Simulation summary

Compound; Space group; Functional; Critical temperature for superconductivity with Coulomb parameter μ* = 0.10 [K]; Critical temperature for superconductivity with Coulomb parameter μ* = 0.16 [K]
Sn₂Ir; Fm3̄m; PBEsol+SOC; 1.1; 0.27
AlB2-type NbB2; P6/mmm; r2SCAN; 16; 9.4
InNb₈; I4/mmm; r2SCAN; 11; 7.4